At the DFT-PBE level, CoMn in P-6m2 (remark: doubtful) shows a unit cell volume of 20.85 Å³ and a number of formula units Z of 1.
At the DFT-PBEsol level, Ga2CS in R3m shows a unit cell volume (hexagonal axes) of 195.2 Å³, a number of formula units Z of 3 and a volume per atom of 16.26 Å³.
According to r2SCAN+rVV10, Fr3In2Br9 in R-3c has a unit cell volume (hexagonal axes) of 2969 Å³ and a number of formula units Z of 6.
At the SCAN level, Al3GaP2AsSb in Pmm2 shows a unit cell volume of 184.0 Å³ and a number of formula units Z of 1.
At the DFT-PBEsol level, BaPdTe in F-43m shows a unit cell volume of 348.8 Å³ and a number of formula units Z of 4.
At the r2SCANh level, Sr16Ni15IrO48 in Cm shows a unit cell volume of 1930 Å³ and a number of atoms in the cell of 160.
According to rVV10, Mg2Al2Se3Te2 in P-3m1 has a unit cell volume of 242.7 Å³ and a number of formula units Z of 1.
According to PET-OMat-S (machine-learned potential), SnGe4 in Imma has a unit cell volume (20 atoms) of 528.0 Å³.
According to HSE12, Y3ZnCu2 in P4/mmm has a unit cell volume of 131.8 Å³ and a number of formula units Z of 1.
According to DFT-PBEsol, Fe2CoNi in P4/mmm has a unit cell volume (Z = 1) of 43.89 Å³.
According to DFT-r2SCAN, IrGaAl in Pnma has a unit cell volume of 177.8 Å³, a number of formula units Z of 4 and a volume per atom of 14.82 Å³.
At the DFT-r2SCAN level, Ta4MoFe in P4/mmm shows a unit cell volume of 98.22 Å³ and a number of atoms in the cell of 6.
According to r2SCAN+D4, GeS in R3m has a unit cell volume (hexagonal axes) of 124.6 Å³, a number of atoms in the cell of 6 and a volume per atom of 20.76 Å³.
At the optB86b-vdW level, VCrB2 in Amm2 shows a unit cell volume of 69.09 Å³ and a number of atoms in the cell of 8.
At the PET-MAD-S 1.6+D3(BJ) (machine-learned potential) level, Cs2PdCl6 in Fm-3m shows a unit cell volume of 1051 Å³ and a number of formula units Z of 4.
At the r2SCAN+rVV10 level, Li2PbSe2 in P-3m1 shows a unit cell volume (5 atoms) of 112.8 Å³.